{"compound": "Bi2GaSbTe6", "space_group": "No. 8", "method": "r2SCAN+rVV10", "conventional cell volume (40 atoms) [Å³]": 1336, "volume per atom [Å³]": 33.40}
{"compound": "Ga3PAs2", "space_group": "No. 36", "method": "r2SCAN+SOC", "conventional cell volume (Z = 4) [Å³]": 524.6}
{"compound": "lanthanum palladium silicide LaPdSi3", "space_group": "No. 107", "method": "DFT-r2SCAN", "unit cell volume [Å³]": 183.9, "number of atoms in the cell": 10}
{"compound": "CrMoRu6", "space_group": "Pmm2", "method": "PET-OMat-S (machine-learned potential)", "conventional cell volume (Z = 1) [Å³]": 110.2}
{"compound": "zinc beryllium telluride Zn3BeTe4", "space_group": "No. 121", "method": "r2SCAN+rVV10", "volume of the conventional unit cell [Å³]": 425.0, "number of formula units Z": 2}
{"compound": "KBa5BiZn3Ge5O21", "space_group": "No. 4", "method": "r2SCAN+U", "unit cell volume (72 atoms) [Å³]": 1197}
{"compound": "cesium thallium gallium chloride Cs2TlGaCl6", "space_group": "No. 225", "method": "DFT-r2SCAN", "unit cell volume [Å³]": 1260, "number of atoms in the cell": 40, "volume per atom [Å³]": 31.51}
{"compound": "Na2MoO4", "space_group": "Fd-3m", "method": "DFT-PBE", "cell volume [Å³]": 784.0, "number of formula units Z": 8, "volume per atom [Å³]": 14.00}